Computed values

* NaCl₂ (I4/mmm): PBEsol unit cell volume (12 atoms) 315.3 Å³
* InSbS (C2/m): r2SCAN+D3(BJ) unit cell volume (12 atoms) 354.8 Å³, volume per atom 29.57 Å³
* RhNi (I4₁/amd): PBE unit cell volume (Z = 4) 102.1 Å³
* B₄₄C₃ (P1): r2SCAN cell volume 340.3 Å³, number of formula units Z 1, volume per atom 7.240 Å³
* Ta2WRu (P4/mmm): r2SCAN cell volume 65.04 Å³, number of formula units Z 1
* Fe₂Co₃Ca₃O₁₂ (I4₁/acd): r2SCAN+U volume of the unit cell 1819 Å³, number of atoms in the cell 160
* Ga₅NiSr₂Si (Ama2): r2SCAN cell volume V (Z = 16) 2984 Å³, volume per atom 20.72 Å³
* Sn₂WZrSe₃S₅ (P1): r2SCAN unit cell volume (12 atoms) 299.4 Å³, volume per atom 24.95 Å³
* SnTi3Te8 (P-4): SevenNet-0 (machine-learned potential) (remark: doubtful: it relaxed to a cell whose proportions differ from the given one's by over 8%) unit cell volume (12 atoms) 346.6 Å³, volume per atom 28.88 Å³
* vaterite-type erbium orthoborate (C2/c): r2SCAN+rVV10 volume of the unit cell 631.2 Å³, number of atoms in the cell 60
* ThGe2 (P6/mmm): r2SCAN+rVV10 cell volume 67.56 Å³, number of atoms in the cell 3
* RhIrFe₄Si₂ (P4̄m2): LDA unit-cell volume 91.77 Å³, number of atoms in the cell 8
* Sn2NbZrO6 (P4/mmm): SevenNet-0 (machine-learned potential) unit cell volume 143.5 Å³, number of formula units Z 1
* Ba2TiPbO6 (Fm-3m): LAK volume of the unit cell (40 atoms) 587.5 Å³
* beta-potassium borohydride: PBE+D3 unit cell volume (Z = 2) 140.3 Å³
* Sn₂Au₃Cu₃ (P6̄m2): PBEsol conventional cell volume 133.1 Å³, number of formula units Z 1
* cubic sodium molybdate: PET-MAD (a learned potential that was trained on r2SCAN), at its own relaxed structure and not DFT's cell volume V 742.0 Å³, number of formula units Z 8
* HgCr2Se4 (Fd-3m): vdW-DF3-opt2 cell volume V (Z = 8) 1258 Å³
* Hg₂Ba₃O₅ (P3̄m1): r2SCAN+rVV10 conventional cell volume (Z = 1) 227.0 Å³
* BaSrPt (I4mm): PET-MAD-S 1.6 (machine-learned potential) conventional cell volume (6 atoms) 217.7 Å³
* Li₃NbO₄ (lithium orthoniobate) (I4̄2m): GAM unit cell volume (16 atoms) 190.8 Å³, volume per atom 11.93 Å³
* CoCdCsH₆ (P312): r2SCAN cell volume (9 atoms) 123.7 Å³, volume per atom 13.74 Å³
* LaGa2Ge2 (P-3m1): r2SCAN+SOC unit cell volume 114.0 Å³, number of atoms in the cell 5
* PdScLu (C2/m): r2SCAN unit cell volume (Z = 16) 1020 Å³